We ran r2SCAN on MoTiNa$_{2}$O$_{6}$ (R3, No. 146) and found that its net magnetic moment is 0.00 μB/atom.
When NiPd$_{4}$ (I4/mmm, No. 139) is calculated with PBEsol, the net magnetic moment is 0.38 μB/atom.
When Hf2AlGe3 (Amm2) is calculated with r2SCAN, the states at Fermi level with spin-orbit coupling is 0.22 per eV per atom.
When NpMgCa$_{2}$N$_{4}$ (I4/mmm, No. 139) is calculated with r2SCAN, the mean electron effective mass is 3.00 m_e.